First-principles data

Ag2ZnIn2S5 in I-42d | DD-r2SCANH with spin-orbit coupling | minimum direct energy gap less the fundamental gap with the dielectric-dependent hybrid DD-r²SCANH: 0.00 eV
ordered Zr0.5Hf0.5N in R-3m | HSE06 | theoretical bandgap: 0.00 eV
Ni6Au2Sn4BiSb in P1 | HSE06 (remark: doubtful: it includes the strain energy of another functional's geometry) | enthalpy of formation: -0.16 eV/atom
amorphous CH (2.229 g/cc) | r2SCAN+rVV10 (remark: a learned potential made the glass) | Young's modulus: 257 GPa | average number of nearest neighbors per atom: 3.78 | avg. bond length: 1.495 angstrom | formation energy E_f: 0.181 eV/atom | hydrostatic pressure P: 30 GPa
CaCuSiO4·H2O in P21/c | r²SCAN | G-modulus: 48.6 GPa | Young's modulus: 125 GPa | Poisson's ratio: 0.28 | ρ_calc: 3.38 g/cm^3 | bulk modulus of elasticity: 94.1 GPa | A_U: 0.39; vs experiment: density 3.359 g/cm³ (stringhamite, calculated from unit cell, X-ray)
Cu2MgSiSe2S2 in Fmm2, Al_Mg defect, in the growth limit that most favours this defect | r2SCAN with HSE06 band edges (remark: further charges may be stable) | formation energy E_f of the defect with charge +1 for a Fermi level at the top of the valence band: -0.16 eV | formation energy E_f of the defect with charge -1 for a Fermi level at the top of the valence band: 4.20 eV
amorphous C80Si20 at 3.013 g/cm³ | r2SCAN+rVV10 (remark: a learned potential made the glass) | Young's modulus: 408.967 GPa | average number of nearest neighbors per atom: 3.743 | avg. bond length: 1.692 angstrom | formation energy E_f: 0.569 eV/atom | hydrostatic pressure P: 6.424 GPa
C9H15NO3 in P21 | r2SCAN+rVV10 shifted to the HSE06 gap | n(0): 1.58 | high-frequency dielectric constant ε_∞: 2.49 | index of refraction n for 589 nm light: 1.59 | Δn(λ → ∞): 0.073 | birefringence at a wavelength of 589 nm: 0.080 | constringence: 63
MgGaAl4 in Cmmm | r²SCAN | real permittivity ε′ at 633 nm: -47 | optical dielectric constant (imaginary part, 633 nm): 37
MgZr3N in Cmcm | r²SCAN | R(450 nm): 47 % | R(550 nm): 51 % | R(633 nm): 57 % | R(650 nm): 57 %
NaAgRhCl6 in P-31c | r²SCAN | principal EFG component V_zz at the Na site: 0.32 ×10²¹ V/m² | asymmetry parameter of the electric field gradient at Na: 0.00 | magnitude of e²qQ/h at the Na site: 0.803 MHz | max. NQR freq. (Na): 0.402 MHz | principal EFG component V_zz at the Ag site: -0.38 ×10²¹ V/m² | asymmetry parameter of the electric field gradient at Ag: 0.00
CuGaSeS in Cc | r2SCAN+SOC (remark: The undoped crystal's own electrons and holes change the coefficient by 10 μV/K or more up to 10¹⁸ per cm³ at 900 K, and the second set's often at heavier doping and lower temperature too. Those values hang on the gap, and on giving electrons and holes the same relaxation time. r2SCAN usually makes a gap too narrow. HSE06 gives these bands a gap of 1.72 eV) | largest principal value of the undoped σ/τ tensor at 600 K: 0.00068 ×10¹⁸ per Ω m s | largest principal value of the undoped σ/τ tensor at 900 K: 0.025 ×10¹⁸ per Ω m s | undoped conductivity-to-relaxation-time ratio in the second most conductive principal direction at 600 K: 0.00058 ×10¹⁸ per Ω m s | undoped conductivity-to-relaxation-time ratio in the second most conductive principal direction at 900 K: 0.022 ×10¹⁸ per Ω m s | σ_3/τ (undoped, 600 K): 0.00057 ×10¹⁸ per Ω m s | σ_3/τ (undoped, 900 K): 0.022 ×10¹⁸ per Ω m s
Na2BeB2O5 in C2/c, Be on B's site, in the growth that favours it most | r2SCAN with HSE06 band edges (remark: further charges may be stable) | E_form (E_F at midgap): 0.83 eV
NiAs-type IrSn in P63/mmc | optB86b-vdW | lowest zone-center optical phonon frequency (negative if imaginary): 100.5 1/cm
Cs5UO6 in C2/m | HSE06 | theoretical bandgap: 0.80 eV
NaCl-type BaTe | HSE06 | theoretical smallest direct gap: 2.71 eV | theoretical SOC-corrected band gap: 2.01 eV | theoretical spin-orbit-corrected direct band-gap energy: 2.41 eV